DFT results

| Crystal | Space group | Case | Method | Remark | Maximum power factor divided by relaxation time at 900 K [×10¹⁰ W/(m K² s)] |
|---|---|---|---|---|---|
| CuIn5Se4S4 | P-42m | holes | r2SCAN + SOC | The undoped crystal's own electrons and holes change the coefficient by 10 μV/K or more up to 10¹⁹ per cm³ at 600 K and up to 10²⁰ at 900 K, and the second set's often at heavier doping and lower temperature too. Those values, of which some even have their sign reversed, hang on the gap, and on giving electrons and holes the same relaxation time. r2SCAN usually makes a gap too narrow. HSE06 gives these bands a gap of 1.34 eV; The holes are so heavy that they may hop rather than move in bands, which the calculation assumes | 16 |